Q: What does DFT (PBEsol) give for Sr2Pt4In3 [Cmce, orthorhombic]?
A: The magnetic moment is 0.00 μB/formula unit.

Task: estimate the DFT (PBEsol) result for Ir2Co3Rh [Pmm2, orthorhombic] (remark: doubtful; another spin order may be lower).
Answer: magnetic moment per formula unit 4.43 μB

Task: estimate the DFT (LDA) result for Ho3Er3Ta4B20 [P6/mmm, hexagonal] (remark: 4f moments left out).
Answer: magnetic moment per formula unit 0.00 μB

Q: What does r2SCAN+rVV10 give for YMnPb [P6_3/mmc, hexagonal] (remark: another spin order may be lower)?
A: The M_tot per f.u. is 3.84 μ_B.